DFT results

Formula; Symmetry; Theory; ΔE to next VB (same spin) [eV]
BaCo2V2O8 (barium cobalt vanadate); R-3, #148; r2SCAN+U; 0.34